Simulation summary

When LiSrBi2 in P4/nmm is calculated with r²SCAN, the total spin moment is 0.00 μB per formula unit.